First-principles data

Task: estimate the r2SCAN meta-GGA result for potassium samarium palladium oxide (KSmPdO3) (space group C2/m).
Answer: electron occupation of the 3p subshell per potassium atom 5.9, DOS-weighted average of E − E_VBM over occupied K 3p states -13.05 eV, electron occupation of the 5d subshell per samarium atom 1.3, DOS-weighted average of E − E_VBM over occupied Sm 5d states -3.26 eV, electron occupation of the 4d subshell per palladium atom 8.5 and DOS-weighted average of E − E_VBM over occupied Pd 4d states -2.45 eV

Q: What does DFT (PBEsol) give for GaSc4PS2 (space group P2/m)?
A: The electron-phonon resistivity at 300 K is 28.6 μΩ-cm.